Computed values

According to HSE03, CoNi2WO6 (R3) has a net magnetic moment of 3.0 μB/formula unit.
At the r2SCAN level, IrPt₂B₃ (P6̄m2, hexagonal) shows a net magnetic moment of 0.00 μB/formula unit.
According to r2SCAN, V₈O (P4₂/mnm, tetragonal) has a net magnetic moment of 0.00 μB/formula unit.
At the r2SCAN level, Gd₂Ni₈SnGe (Immm, orthorhombic) (remark: another spin order may be lower) shows a net magnetic moment of 14.23 μB/formula unit.
At the r2SCAN level, Mn2Co3Si (P63/mmc) shows a net magnetic moment of 12.45 μB/formula unit.
According to r²SCAN+rVV10, MnBrCl (Pmmn) has a net magnetic moment of 0.00 μB/formula unit.
According to r2SCAN, Sc2SnO2 (I4/mmm) has a net magnetic moment of 0.00 μB/formula unit.
At the r2SCAN level, Sc₂AsSe (P4/mmm, tetragonal) shows a net magnetic moment of 0.00 μB/formula unit.
At the r2SCAN level, OsGa₃ (P4₂/mnm, tetragonal) shows a net magnetic moment of 0.00 μB/formula unit.
According to r2SCAN, Cu3As (Pm-3m) has a net magnetic moment of 0.00 μB/formula unit.
At the r2SCAN level, TiNiIrSn (I4̄m2, tetragonal) (remark: another spin order may be lower) shows a net magnetic moment of 1.03 μB/formula unit.
According to HSE06, SrFe₂O₆ (P3̄1m, trigonal) (remark: not the ground state) has a net magnetic moment of 6.00 μB/formula unit.
At the r2SCAN level, Sr₃Pt₄In₄ (Immm, orthorhombic) shows a net magnetic moment of 0.00 μB/formula unit.
According to r2SCAN, tilasite (CaMg(AsO₄)F) has a net magnetic moment of 0.00 μB/formula unit.
At the r²SCAN+rVV10 level, KAgPuCl6 (P-31c) shows a net magnetic moment of 0.00 μB/formula unit.
According to revTPSS, Hf₅ZrS₈ (Cm, monoclinic) has a net magnetic moment of 0.00 μB/formula unit.
According to r²SCAN+rVV10, CuAl2SbO6 (P-1) has a net magnetic moment of 0.00 μB/formula unit.
At the HSE06 level, pyrochlore Lu₂Mn₂O₇ shows a net magnetic moment of 6.00 μB/formula unit.
According to HSE12s, RuCoNiCu₂Al₅ (Amm2, orthorhombic) (remark: another spin order may be lower) has a net magnetic moment of 1.08 μB/formula unit.
According to r²SCAN+rVV10, HgPt₂S₃ (P3̄m1, trigonal) has a net magnetic moment of 0.00 μB/formula unit.
At the r²SCAN+rVV10 level, RbPrZnS3 (Pnma) (remark: 4f moments left out) shows a net magnetic moment of 0.00 μB/formula unit.
According to PBE, ZrAsS (P4/nmm, tetragonal) has a net magnetic moment of 0.00 μB/formula unit.
According to PBEsol+SOC, FeCo (Amm2, orthorhombic) (remark: doubtful) has a net magnetic moment of 0.19 μB/formula unit.
At the optB88-vdW level, Ag₂CrBr₆ (R3̄, rhombohedral) (remark: doubtful: the smearing may have much effect on the result; another spin order may be lower) shows a net magnetic moment of 2.53 μB/formula unit.
At the PBE level, Ni3Fe (I4/mmm) shows a net magnetic moment of 4.61 μB/formula unit.
According to PBEsol+SOC, CrNiP (P-62m) has a net magnetic moment of 2.56 μB/formula unit.
According to PBEsol, Ru2Co (P63/mmc) (remark: another spin order may be lower) has a net magnetic moment of 1.13 μB/formula unit.
At the HSE06 level, KMgSb (P4/nmm) shows a net magnetic moment of 0.00 μB/formula unit.
At the r2SCAN level, CaPd₄Ge₂ (P4₂/mnm, tetragonal) shows a net magnetic moment of 0.00 μB/formula unit.
According to r2SCAN, V₆RuGa (Pm3̄, cubic) has a net magnetic moment of 0.00 μB/formula unit.
According to r2SCAN, Ca₂GeCrO₅ (Cm, monoclinic) (remark: another spin order may be lower) has a net magnetic moment of 1.33 μB/formula unit.
According to r²SCAN+rVV10, rock-salt CdSe has a net magnetic moment of 0.00 μB/formula unit.